Ta3MoGa2C2 (P3m1), (11-20) facet, 4.6 Å film by HSE06 → work function 3.80 eV
antiperovskite Mn3NiN (Pm-3m) by r2SCAN → calculated band gap 0.00 eV
CrCo3 (Pmmn) by r2SCAN (remark: doubtful) → bulk modulus 159 GPa
Si5CSn4 (R3m), at 6 GPa by r2SCAN → volume 21.9 Å³ per atom
FeMo3S4 (P-1) by r2SCAN → elastic constant (C11) 209 GPa, elastic constant (C12) 44.4 GPa, elastic constant (C13) 58.6 GPa, elastic constant (C22) 199 GPa, elastic constant (C23) 53.0 GPa, elastic constant (C33) 220 GPa
Ba2CaIn2As4 (C2/m) by r2SCAN+rVV10 → calculated band gap 0.47 eV
RbNaMgP2O7 (Cmc21) by r2SCAN → mean Bader charge (Rb) 0.91 e, mean Bader charge (Na) 0.90 e, mean Bader charge (Mg) 1.78 e, mean Bader charge (P) 3.87 e, mean Bader charge (O) -1.62 e
Li2Zr2Ir2SnGe (P-4m2) by r2SCAN → electron density of states mass 3.7 m_e, effective density of conduction states at 300 K 1.8e+20 per cm³, distance to the next conduction band 0.00 eV, hole mass 0.79 m_e, hole density of states mass 1.6 m_e, effective density of valence states at 300 K 5e+19 per cm³
Rb2NaMnO4 (P21/m) by r2SCAN+U → site moments (Mn) 1.54 μB
Al2MoO6 (P42/mnm), electrons by HSE06 + spin-orbit coupling → highest power factor over relaxation time (600 K) 14 ×10¹⁰ W/(m K² s), highest power factor over relaxation time (900 K) 23 ×10¹⁰ W/(m K² s)
Li5NIBr (Imm2) by r2SCAN → volume 18.8 Å³ per atom
B2 VRu (Pm-3m) by TM → density of states within about 0.4 eV of the Fermi level 1.578 states/eV per atom